Simulation summary

At the r2SCAN+U level, Ni2 O6 Sc1 Ta1 (space group R3) (at 600 K) shows a frequency below which heat is carried in 100 nm grains (50%) of 76 cm-1 and a frequency below which heat is carried in 100 nm grains (90%) of 199 cm-1. At the r2SCAN meta-GGA level, Na2Lu(CO3)(PO4) (space group P21/m) shows an electron density of states mass of 0.58 m_e, an effective density of conduction states at 300 K of 1.1e+19 per cm³, a distance to the next conduction band of 1.15 eV, a hole mass of 17 m_e, a hole density of states mass of 16 m_e and an effective density of valence states at 300 K of 1.6e+21 per cm³. According to r2SCAN meta-GGA, Fe3 Pt4 Ti2 (space group C2/m) has a plasma frequency of 3.37 eV, a rms Fermi velocity of 3.24 ×10⁵ m/s, a resistivity times mean free path of 15.6 ×10⁻¹⁶ Ω m², a lowest plasma frequency of 2.95 eV, a highest plasma frequency of 3.68 eV and a resistivity times mean free path along best axis of 12.7 ×10⁻¹⁶ Ω m². According to r2SCAN+rVV10, Ba2 Hf1 S4 (space group P2$_{1}$/m) has a hole mass (along b) of 0.62 m_e, a hole mass (at 3° from [10−1]) of 3.8 m_e and a hole mass (at 10° from [101]) of 5.8 m_e. At the r2SCAN+U level, Bi1 Mn2 O6 Tl1 (space group R3) shows a formation energy of -1.5 eV per atom. According to rVV10, Ga2 S1 Te1 (space group P6$_{3}$mc) has a volume of 27 Å³ per atom. According to HSE06 hybrid DFT, YZn2Ga2 (space group I4/mmm) (remark: without LO-TO splitting) has a highest zone-center phonon of 259 cm⁻¹. According to r2SCAN meta-GGA, AgCrHfSe4 (space group Imma) has an energy above hull of 10 meV/atom, a cohesive energy of 4.25 eV/atom, a density of 6.58 g/cm³ and a formation energy with spin-orbit coupling of -0.985 eV/atom.